r²SCAN+rVV10 predicts that RbLi2Br2Cl [Cmcm] has a zz component of the Rb electric-field-gradient tensor in its principal axis system of 2.27 ×10²¹ V/m², a η of the EFG at Rb of 0.45, an absolute value of the nuclear quadrupole coupling constant of rubidium of 7.32 MHz, a Rb NQR frequency ν<sub>NQR</sub> (highest line) of 3.78 MHz, a zz component of the Li electric-field-gradient tensor in its principal axis system of 0.057 ×10²¹ V/m² and a η of the EFG at Li of 0.59.
r²SCAN gives rhombohedral Hf<sub>8</sub>In<sub>4</sub>N<sub>5</sub> [R-3m] a computed bandgap of 0.0 eV.
r²SCAN+rVV10 gives the 1T-PdTe<sub>2</sub>(0001)/trigonal MgBe<sub>2</sub>N<sub>2</sub>(10-11) interface (remark: this method failed a lab check: work of separation) an ideal work of separation of 0.433 J/m^2.
r²SCAN gives orthorhombic ScAl<sub>3</sub>O<sub>6</sub> [Pna2<sub>1</sub>] a formation energy of -3.4 eV/atom.
vdW-DF-cx predicts that half-Heusler LaPdBi has a computed minimum direct band gap of 0.43 eV.
HSE predicts that cubic Sc<sub>3</sub>GaO<sub>6</sub> [Ia-3] has a computed bandgap of 4.4 eV.
r²SCAN+rVV10 predicts that the (103) surface of Ge5AsTe4 [I4/mmm] (ending in Te over Ge) has a work function of 4.8 eV.
r²SCAN gives a-NiWB (atomic ratio Ni:W:B = 63:20:17) (remark: a learned potential made the glass; not converged) a S(300 K) of 1.4 μV K⁻¹.
r²SCAN with HSE06 band edges predicts that an Y substitutional on Sr (Y<sub>Sr</sub>) in orthorhombic Sr<sub>2</sub>Si [Pnma] (Wyckoff 4c, x = 0.15, y = 0.25, z = 0.58) (remark: further charges may be stable) has a (+/0) defect level above the top of the valence band of 0.81 eV and a donor ionization energy (+/0) of 0.01 eV.
r²SCAN+rVV10 predicts that trigonal Rb<sub>3</sub>Li<sub>2</sub>NpCl<sub>9</sub> [P-3m1] has a formation energy of -2.3 eV/atom.
r²SCAN with HSE06 band edges gives Nb3Au on 4H-SiC(0001) (remark: this method failed its lab check) an n-type SBH of 0.85 eV and a p-type SBH of 2.28 eV.
HSE predicts that the (010) surface of NaNiO2 [P21/c] (13.5 Å film) has a mean nearest-neighbour (NN) spacing of 1.968 Å, a distance between the top and bottom atomic planes of the slab of 12.32 Å and a minimum distance between any two atoms of 1.831 Å.